First-principles data

## tetragonal Fr4CrPo4 in No. 121
r2SCAN+rVV10 results
cell volume: 944.3 Å³
number of formula units Z: 2